| Crystal | Symmetry | Theory | Result |
|---|---|---|---|
| CoGaGe | F-43m | DFT-PBEsol | unit cell volume (12 atoms) 173.0 Å³ |
| zinc-blende AlAs | F-43m | MS2 | unit cell volume 183.8 Å³; number of atoms in the cell 8 |
| LiBO2 | Pnma | r²SCAN+rVV10 | unit cell volume (16 atoms) 150.7 Å³; volume per atom 9.420 Å³ |
| La3Tl2 | P4_2/mnm | DFT-r2SCAN | unit cell volume (20 atoms) 671.6 Å³ |
| ordered Zr0.25Ti0.75V2N | I4mm | SG4 | unit cell volume 378.1 Å³; number of atoms in the cell 32 |
| RbGaGeBr2Cl4 | C2 | SCAN+rVV10 | unit cell volume 549.8 Å³; number of atoms in the cell 18 |
| MgCrO4 | Cmcm | DFT-r2SCAN | unit cell volume 289.5 Å³; number of formula units Z 4 |
| As2Sb2Se3Te3 | P-1 | PBE+D3(BJ) | unit cell volume 269.5 Å³; number of formula units Z 1 |